When Ti2CrIn [P4/mmm, no. 123] is calculated with DFT-r2SCAN, the fractional change in magnetic moment per fractional change in volume is 3.42 and the bulk modulus (K) is 121 GPa. When ScPdAg [Cmcm, no. 63] is calculated with DFT-r2SCAN, the g(EF) is 0.46 per eV per atom. We ran DFT-HSE06 on Na5PS4Cl2 [Amm2, no. 38] and found that its computed Eg^dir is 3.95 eV and its computed band gap including spin-orbit coupling is 3.92 eV. We ran DFT (LDA) on a two-dimensional (2D) nanosheet of AlSe (remark: without LO-TO splitting) and found that its highest-frequency Γ mode without LO–TO splitting is 462 cm-1.